Computed values

r2SCAN+U shifted to the HSE06 gap gives K2ZnMnF6 in Fm-3m an onset of direct absorption at 10 per μm of 7.11 eV, a direct absorption at 589 nm of 0.00 per μm and an efficiency of an ideal solar cell 0.5 μm thick by direct absorption of 0.0 %.

r2SCAN+rVV10 gives triclinic ZnGa2Te2Se2 in P1, #1 a mean phonon frequency (Zn) of 141 cm-1, a mean phonon frequency (Ga) of 170 cm-1, a mean phonon frequency (Te) of 114 cm-1 and a mean phonon frequency (Se) of 149 cm-1.

a search for surface states (r2SCAN) gives cubic double perovskite Ba2MgWO6 (remark: may differ on a face or cut of like energy) a calculated reach of empty surface states into the gap of 0.00 eV, a calculated reach of filled surface states into the gap of 0.45 eV and a calculated part of the gap that surface states fill of 0.45 eV.

GGA-PBEsol gives orthorhombic RbKPdBr4 in Pmmm, #47 (+1.12% shear strain between [001] and [100]) (remark: doubtful) a mean electronic relative permittivity of 3.124 and a long-wavelength refractive index (mean over directions) of 1.767.

r2SCAN with HSE06 band edges predicts that a magnesium self-interstitial (Mg_{i}) in high-pressure clinoenstatite (MgSiO3) in C2/c, #15 (remark: further charges may be stable) has a transition level above valence band (+2/0) of 4.28 eV and a transition level below conduction band (+2/0) of 2.36 eV.

r²SCAN predicts that Sb_{i} migration in zinc-blende BN (-1 charge state) has a migration barrier (in all three dimensions) of 5.57 eV.

r²SCAN predicts that K(IF5)2(HF2) in I4/mcm has a quadrupole coupling size (H) of 0.059 MHz, a highest NQR line (H) of 0.044 MHz, a field gradient Vzz (I) of -40.7 ×10²¹ V/m², a field gradient's asymmetry (I) of 0.05, a quadrupole coupling size (I) of 677 MHz and a highest NQR line (I) of 203 MHz.

GFN1-xTB (tight binding) gives cubic Ir7Sn in Fm-3m, #225 a shear modulus (Hill average) of 130.4 GPa, a Young's modulus (Hill average) of 328.7 GPa, an elastic constant C11 of 369.6 GPa, an elastic constant C12 of 157.5 GPa, an elastic constant C44 of 149.8 GPa and a Poisson's ratio (Hill average) of 0.260.

r²SCAN predicts that orthorhombic ZrTi2NiIr2Al3 in Amm2, #38 has a wavelength (dip in reflectance) of 480 nm and a reflectance (dip in reflectance) of 50 %.

r²SCAN predicts that tetragonal AgHgF4 in I4/mcm, #140 has an electrons per atom (filled shells, Ag 4d) of 9.3, a band centre from the valence band top (filled shells, Ag 4d) of -2.28 eV, an electrons per atom (filled shells, Hg 5d) of 9.9, a band centre from the valence band top (filled shells, Hg 5d) of -4.15 eV, an electrons per atom (filled shells, F 2p) of 5.7 and a band centre from the valence band top (filled shells, F 2p) of -3.16 eV.

r2SCAN+rVV10 shifted to the HSE06 gap gives monoclinic C2F4 in P2_1/c, #14 a refractive index at 589 nm (along b) of 1.39, a refractive index at 589 nm (at 14° from a) of 1.45 and a refractive index at 589 nm (at 42° from c) of 1.63.

HSE06 gives triclinic C15H10ClN3O5 in P-1, #2 a calculated band gap of 2.09 eV.

r²SCAN predicts that cubic Zr6Pd7Ga16 in Fm-3m, #225 has a formation energy of -0.63 eV/atom.

r²SCAN predicts that orthorhombic Hf2CoN in Cmcm, #63 has a lattice constant a of 3.129 Å, a lattice constant b of 15.79 Å, a lattice constant c of 4.465 Å, a density of 12.95 g/cm³, a mean distance to the nearest neighbour of 2.322 Å and a shortest distance from Co to its first shell of neighbours of 2.510 Å.

r2SCAN+U gives CuNiV4O12 in P-1 (remark: without LO-TO splitting) a highest zone-center phonon frequency of 971 cm-1.

HSE06 predicts that trigonal Al6P4AsSb in P3m1, #156 has a calculated band gap of 0.86 eV.

r²SCAN gives tetragonal BaMg6Tl2 in P4/mmm, #123 a volume of 27.0 Å³/atom.

r2SCAN, at 300 K with vibrations gives cubic TaMo in Pm-3m, #221 a volume at 300 K with vibrations by r2SCAN of 16.71 Å³ per atom.

GGA-PBEsol predicts that trigonal Co2NiPd3 in P3m1, #156 has a volume of 12.7 Å³/atom.

HSE06 predicts that CoSeS in Pmn21 has a net magnetic moment of 0.33 μB/atom.

r2SCAN+rVV10 gives monoclinic KNaZnS2 in C2/c, #15 an energy above hull of 31 meV/atom, a cohesive energy of 3.18 eV/atom and a density of 2.65 g/cm³.

r2SCAN+U predicts that orthorhombic Bi2MoSbO8 in Cmmm, #65 has a net magnetic moment of 0.00 μB/atom.

r²SCAN gives monoclinic RbK2GdF6 in C2/m, #12 an electron density of states mass of 0.39 m_e, an effective density of conduction states at 300 K of 6.1e+18 per cm³, a distance to the next conduction band of its spin of 0.19 eV, a distance to the conduction bottom of the other spin of 0.07 eV, a hole mass of 38 m_e and a hole density of states mass of 21 m_e.

r2SCAN with spin–orbit coupling gives tetragonal V4MoSb4 in I4/m, #87 an orbital moments (spins along c, V) of -0.021 μB and an orbital moments (spins along a, V) of -0.020 μB.

r2SCAN+rVV10 predicts that monoclinic La4SnAs2Se in P2/m, #10 has a reflectance (450 nm) of 32 %, a reflectance (550 nm) of 32 %, a reflectance (633 nm) of 31 % and a reflectance (650 nm) of 31 %.

r²SCAN predicts that hexagonal YTi5 in P-62m, #189 has a density of 4.61 g/cm³.

r²SCAN predicts that the triclinic Na2Cr2O7(101) surface in P-1, #2 (O-terminated, with NaO2 beneath, from the bulk band edges) has a surface ionization energy of 7.69 eV.

LDA gives cubic Sr2HfMoO6 in Fm-3m, #225 a volume of 12.7 Å³/atom.

r2SCAN+rVV10 predicts that amorphous Sn73W19In8 oxide (remark: a learned potential made the glass; this method failed its lab check; its conductivities tend to be low) has a Allen-Feldman thermal conductivity (600 K) of 0.731 W/(m K).

r²SCAN gives LaMgON in Pca21 (remark: signs depend on the cell's orientation) a second-harmonic coefficient (d33) of -9.00 pm/V, a second-harmonic coefficient (d31) of -3.87 pm/V and a second-harmonic coefficient (d32) of -0.16 pm/V.

r2SCAN+rVV10 predicts that the monoclinic Ba2CaSnS4(111) surface in P2/m, #10 (Ba2CaSnS4-terminated, with Ba2CaSnS4 beneath) has an outer atoms move out from slab middle (S) of -0.06 Å, an outer atoms move out from slab middle (Ca) of -0.21 Å and an outer atoms move out from slab middle (Sn) of -0.15 Å.

r²SCAN predicts that a neutral tellurium-site vacancy (VTe) in A15 Nb3Te (Te-rich) (remark: ends as Nb on Te's site beside a vacancy of Nb) has a unrelaxed formation energy of 3.76 eV and a change of net moment of 0.0 μB.